Computed values

Compound, Symmetry, Case, Theory, Third-law entropy at 298.15 K [J/(mol K)], experiment
SnPb₂S₃, #164, -, PET-OMAD-S (machine-learned potential), 272.82, -
hexagonal ZnS, -, P = 5 GPa, PET-OMAD-S (machine-learned potential), 56.80, "ZnS (sphalerite, F-43m) at ambient pressure: standard entropy = 13.78 cal/(mol K) (298 K)"
Al₂GaAs₃, #156, -, PET-OMAD-S (machine-learned potential), 181.14, -
TaHfC2, R-3m, -, DFT-PBEsol, 79.28, -
AlB2-type TaB2, P6/mmm, -, DFT-PBEsol, 47.64, "standard entropy = 46 J/(mol K) (hexagonal, 298 K)"
ordered Si₀.₅Ge₀.₅, #156, -, DFT-PBEsol, 25.73, -
BeZnS2, R3m, -, PET-OMAD-S (machine-learned potential), 88.48, -
VNbN₂, #187, -, DFT-PBEsol, 50.96, -
AlB2-type ScB₂, -, P = 10 GPa, PET-OMAD-S (machine-learned potential), 31.77, -
Au₂Lu, #139, -, DFT-PBEsol, 139.83, -
wurtzite BeO, -, -, DFT-PBEsol, 14.204, "standard entropy = 3.37 cal/(mol K) (bromellite, 298 K)"
CaAl2Si2-type BaCd2As2, P-3m1, -, DFT-PBEsol, 214.20, -
AlCl₃, #167, -, DFT-PBEsol, 111.32, AlCl3 (C2/m): standard entropy = 109.3 J/(mol K) (298.15 K)
Cd₂CaAs₂, #164, -, PET-OMAD-S (machine-learned potential), 201.40, -
W₂Nb, #139, -, DFT-PBEsol, 93.30, -
tetragonal PdO, #131, -, DFT-PBEsol, 40.94, standard entropy = 39.3 J/(mol K) (298 K)